crystal, space group, case, functional, remark, lattice thermal conductivity (a) [W/(m K)], lattice thermal conductivity (b) [W/(m K)], lattice thermal conductivity (c) [W/(m K)]
cristobalite-type boron arsenate, "I4̄, no. 82", at 300 K, DFT-r2SCAN, -, 41, 41, 34
Ag4SnP10, R3m, at 600 K, DFT-r2SCAN, "metallic, and in good metals electrons carry most of the heat; the lattice part leaves out scattering by electrons, so may be too high", 1.1, 1.1, 1.4